Computed values

MgOsO₄ (Cmmm, No. 65) was studied in r2SCAN + spin-orbit coupling, where its spin splitting of the valence band equals 0.00 meV, its coefficient α of the SOC-induced valence-band spin splitting equals 0.00 eV Å, its conduction-electron spin splitting equals 0.00 meV and its linear spin-splitting coefficient of the conduction band equals 0.00 eV Å.
Li₃GaF₆ (Pna2₁, No. 33) was studied in r2SCAN + spin-orbit coupling, where its spin splitting of the valence band equals 0.00 meV and its conduction-electron spin splitting equals 0.00 meV.
Within r2SCAN + spin-orbit coupling, PtSO₄ (Ibam, No. 72) is found to have a spin splitting of the valence band of 0.00 meV, a coefficient α of the SOC-induced valence-band spin splitting of 0.00 eV Å, a conduction-electron spin splitting of 0.00 meV and a linear spin-splitting coefficient of the conduction band of 0.00 eV Å.
Within r2SCAN + spin-orbit coupling, CaBi₂O₆ (P-31m, No. 162) is found to have a spin splitting of the valence band of 0.00 meV, a coefficient α of the SOC-induced valence-band spin splitting of 0.00 eV Å, a conduction-electron spin splitting of 0.00 meV and a linear spin-splitting coefficient of the conduction band of 0.00 eV Å.
BiScO₃ (Pnma, No. 62) was studied in r2SCAN + spin-orbit coupling, where its spin splitting of the valence band equals 0.00 meV, its coefficient α of the SOC-induced valence-band spin splitting equals 0.00 eV Å, its conduction-electron spin splitting equals 0.00 meV and its linear spin-splitting coefficient of the conduction band equals 0.00 eV Å.
Within r2SCAN + spin-orbit coupling, Ag₁₅Nb₂V₃S₂₀ (P-42m, No. 111) is found to have a spin splitting of the valence band of 0.00 meV and a conduction-electron spin splitting of 0.00 meV.
Within r2SCAN + spin-orbit coupling, Na₂GaBSe₄ (I-4, No. 82) is found to have a spin splitting of the valence band of 11 meV, a coefficient α of the SOC-induced valence-band spin splitting of 0.20 eV Å and a conduction-electron spin splitting of 0.00 meV.
NaTlCeCl₆ (P-31c, No. 163) was studied in r2SCAN + spin-orbit coupling, where its spin splitting of the valence band equals 0.00 meV, its coefficient α of the SOC-induced valence-band spin splitting equals 0.00 eV Å, its conduction-electron spin splitting equals 0.00 meV and its linear spin-splitting coefficient of the conduction band equals 0.00 eV Å.
Cs₂RbIrBr₆ (Fm-3m, No. 225) was studied in r2SCAN + spin-orbit coupling, where its spin splitting of the valence band equals 0.00 meV, its coefficient α of the SOC-induced valence-band spin splitting equals 0.00 eV Å, its conduction-electron spin splitting equals 0.00 meV and its linear spin-splitting coefficient of the conduction band equals 0.00 eV Å.
Within r2SCAN + spin-orbit coupling, Y₄N₂S₃ (C2/c, No. 15) is found to have a spin splitting of the valence band of 0.00 meV, a coefficient α of the SOC-induced valence-band spin splitting of 0.00 eV Å, a conduction-electron spin splitting of 0.00 meV and a linear spin-splitting coefficient of the conduction band of 0.00 eV Å.
Within r2SCAN + spin-orbit coupling, CaGe2S4 (Pnma) is found to have a spin splitting of the valence band of 0.00 meV, a coefficient α of the SOC-induced valence-band spin splitting of 0.00 eV Å, a conduction-electron spin splitting of 0.00 meV and a linear spin-splitting coefficient of the conduction band of 0.00 eV Å.
Within r2SCAN + spin-orbit coupling, CaIn₂S₄ (Imma, No. 74) is found to have a spin splitting of the valence band of 0.00 meV, a coefficient α of the SOC-induced valence-band spin splitting of 0.00 eV Å, a conduction-electron spin splitting of 0.00 meV and a linear spin-splitting coefficient of the conduction band of 0.00 eV Å.